Simulation summary

With r2SCAN, we obtain for Al₇BN₈ [Cm, #8] a nearest neighbours (B–N) of 1.63 Å and a nearest neighbours (Al–N) of 1.84 Å.
With r2SCAN, we obtain for MnPt2Cu [P4/mmm] a nearest neighbours (Pt–Cu) of 2.64 Å and a nearest neighbours (Mn–Pt) of 2.70 Å.
Calculations on LiSrScS₃ [P2₁/m, #11] with r2SCAN yield a nearest neighbours (Li–S) of 2.32 Å, a nearest neighbours (Sc–S) of 2.58 Å and a nearest neighbours (Sr–S) of 3.01 Å.
Calculations on Ca₆AgGa₂ [P4₂/mnm, #136] with r2SCAN yield a nearest neighbours (Ca–Ag) of 3.04 Å and a nearest neighbours (Ca–Ga) of 3.22 Å.
With r2SCAN+U, we obtain for PuZrF₆ [R3̄m, #166] a nearest neighbours (Zr–F) of 2.03 Å and a nearest neighbours (Pu–F) of 2.44 Å.
Calculations on Sc3Ga5 [Pnma] with r2SCAN yield a nearest neighbours (Ga–Ga) of 2.60 Å and a nearest neighbours (Sc–Ga) of 2.68 Å.
Calculations on PbNiPuO₆ [P3̄1c, #163] with r2SCAN+U yield a nearest neighbours (Ni–O) of 2.05 Å, a nearest neighbours (Pu–O) of 2.06 Å and a nearest neighbours (Pb–O) of 2.20 Å.
With r2SCAN, we obtain for CaYNi₂Si₄ [Amm2, #38] a nearest neighbours (Ni–Si) of 2.24 Å, a nearest neighbours (Ca–Si) of 3.02 Å and a nearest neighbours (Y–Ni) of 3.03 Å.
With r2SCAN, we obtain for CuAu₈Al₂ [P1̄, #2] a nearest neighbours (Au–Al) of 2.56 Å and a nearest neighbours (Cu–Au) of 2.71 Å.
With r2SCAN, we obtain for Ni₉InGe₂ [P4/mmm, #123] a nearest neighbours (Ni–Ge) of 2.46 Å, a nearest neighbours (Ni–Ni) of 2.49 Å and a nearest neighbours (Ni–In) of 2.54 Å.
With r2SCAN, we obtain for SrLa₃Pt [P2₁/m, #11] a nearest neighbours (La–Pt) of 2.90 Å and a nearest neighbours (Sr–Pt) of 3.23 Å.
Calculations on KDP-type ADA with r2SCAN yield a nearest neighbours (N–H) of 1.02 Å, a nearest neighbours (H–O) of 1.20 Å and a nearest neighbours (As–O) of 1.70 Å.
With r2SCAN, we obtain for NiPt₂Ag [R3̄m, #166] a nearest neighbours (Ni–Pt) of 2.59 Å and a nearest neighbours (Ag–Ag) of 2.76 Å.
With r2SCAN+U, we obtain for Co₂(SeO₃)F₂ [Pnma, #62] a nearest neighbours (Se–O) of 1.70 Å and a nearest neighbours (Co–F) of 2.05 Å.
Calculations on CsKMnF4 [I4mm] with r2SCAN+U yield a nearest neighbours (Mn–F) of 2.08 Å, a nearest neighbours (K–F) of 2.80 Å and a nearest neighbours (Cs–F) of 2.83 Å.
Calculations on Sc₄RhGa₃ [P4/mmm, #123] with r2SCAN yield a nearest neighbours (Sc–Rh) of 2.80 Å and a nearest neighbours (Sc–Ga) of 2.87 Å.
With r2SCAN, we obtain for BaCd2Si3O9 [P-1] a nearest neighbours (Si–O) of 1.58 Å, a nearest neighbours (Cd–O) of 2.25 Å and a nearest neighbours (Ba–O) of 2.57 Å.
With r2SCAN, we obtain for Zn₃Ga₈ [Pm3̄m, #221] a nearest neighbours (Zn–Ga) of 2.60 Å.
With r2SCAN, we obtain for CaAg₂F₈ [C2/c, #15] a nearest neighbours (Ag–F) of 1.92 Å and a nearest neighbours (Ca–F) of 2.32 Å.
Calculations on La2Cr2C2N [C2/m] with r2SCAN yield a nearest neighbours (Cr–N) of 1.86 Å, a nearest neighbours (Cr–C) of 2.00 Å and a nearest neighbours (La–N) of 2.57 Å.
With r2SCAN+U+rVV10, we obtain for Cs₂VBr₅Cl [Fmm2, #42] a nearest neighbours (V–Cl) of 2.30 Å, a nearest neighbours (V–Br) of 2.49 Å and a nearest neighbours (Cs–Br) of 3.70 Å.
Calculations on Ag₃AuSeS [I2₁3, #199] with r2SCAN yield a nearest neighbours (Au–S) of 2.36 Å, a nearest neighbours (Au–Se) of 2.47 Å, a nearest neighbours (Ag–S) of 2.67 Å and a nearest neighbours (Ag–Se) of 2.73 Å.
Calculations on RbCdB₃O₆ [C2/c, #15] with r2SCAN yield a nearest neighbours (B–O) of 1.32 Å, a nearest neighbours (Cd–O) of 2.17 Å and a nearest neighbours (Rb–O) of 2.89 Å.
With r2SCAN, we obtain for WPt₆Zn [P4/mmm, #123] a nearest neighbours (Pt–Pt) of 2.74 Å, a nearest neighbours (W–Pt) of 2.74 Å and a nearest neighbours (Pt–Zn) of 2.78 Å.